1. S4V3 in No. 176: r²SCAN a-axis CTE at 300 K 12.2 ×10⁻⁶ K⁻¹, α_b (300 K) 12.2 ×10⁻⁶ K⁻¹, c-axis CTE at 300 K 11.6 ×10⁻⁶ K⁻¹
2. VO in Pmmn: r2SCAN+U a-axis CTE at 300 K 5.9 ×10⁻⁶ K⁻¹, α_b (300 K) 8.5 ×10⁻⁶ K⁻¹, c-axis CTE at 300 K 10.9 ×10⁻⁶ K⁻¹
3. tetragonal FOY in No. 129: r²SCAN a-axis CTE at 300 K 12.7 ×10⁻⁶ K⁻¹, α_b (300 K) 12.7 ×10⁻⁶ K⁻¹, c-axis CTE at 300 K 13.8 ×10⁻⁶ K⁻¹
4. D011 Al3Ni: r²SCAN a-axis CTE at 300 K 9.9 ×10⁻⁶ K⁻¹, α_b (300 K) 12.0 ×10⁻⁶ K⁻¹, c-axis CTE at 300 K 12.1 ×10⁻⁶ K⁻¹